Simulation summary

We ran r2SCAN+rVV10 on Ba5Se4S in No. 71 (calculated at 300 K) and found that its lattice thermal conductivity along the a axis within a single 100 nm grain is 3.8 W/(m K), its single-grain lattice thermal conductivity κ_l (b axis, 100 nm grain) is 3.8 W/(m K) and its lattice thermal conductivity κ_L of an individual 100 nm crystallite along the c axis is 2.8 W/(m K). When InScPb2Br8 in No. 10 is calculated with r2SCAN+rVV10, the electron eff. mass (22° off the (100) normal) is 0.80 mₑ, the effective mass of electrons at an angle of 21° to [10−1] is 0.85 mₑ and the electron m* (∥ b) is 2.5 mₑ. We ran r2SCAN+U on RbNa2PuF6 in R3 and found that its n(Rb 4p) per atom summed over filled states is 6.0, its centre of gravity of the occupied Rb 4p states with respect to the top of the valence band is -10.58 eV, its n(Pu 6d) per atom summed over filled states is 1.0, its centre of gravity of the occupied Pu 6d states with respect to the top of the valence band is -5.43 eV, its n(Pu 5f) per atom summed over filled states is 5.2 and its centre of gravity of the occupied Pu 5f states with respect to the top of the valence band is -0.42 eV. When Co5Pt in P4/mmm is calculated with r2SCAN with spin–orbit coupling, the spin magnetization is 1.64 T. When V2TiO4 in No. 74 is calculated with r2SCAN+U, the maximum atomic magnetic moment μ_max is 2.11 Bohr magnetons, the net magnetization is 0.00 T and the FM stabilisation energy against the most favourable competing order is -213 meV per magnetic atom. We ran PBEsol on V2HfN in No. 129 and found that its cell volume per atom is 12.5 Å³ per atom. We ran r2SCAN on Nb4SiSb2 in No. 140 and found that its theoretical electronic band gap is 0.00 eV. When La4As2Se3 in No. 71 is calculated with r2SCAN, the net magnetic moment μ is 0.00 μB/atom. When AuSr4N in No. 88 is calculated with r2SCAN, the minimum Sr–N interatomic distance is 2.42 Å and the minimum Sr–Au interatomic distance is 3.31 Å. We ran WC on Ba2YTaO6 (barium yttrium tantalate) in No. 123 (remark: doubtful: it includes the strain energy of another functional's geometry) and found that its E_f is -3.26 eV/atom. We ran r2SCAN on Pt in Fm-3m (at 600 K) and found that its median heat-carrier MFP is 3.6 nm, its median group velocity of heat-carrying phonons is 1.9 km s⁻¹ and its median relaxation time τ of the heat carriers is 1.6 ps. When Bi4O9B2 in No. 14 (calculated at 300 K) is calculated with r2SCAN, the lattice thermal conductivity along the a axis within a single 100 nm grain is 0.91 W/(m K), the single-grain lattice thermal conductivity κ_l (b axis, 100 nm grain) is 0.96 W/(m K) and the lattice thermal conductivity κ_L of an individual 100 nm crystallite along the c axis is 0.87 W/(m K).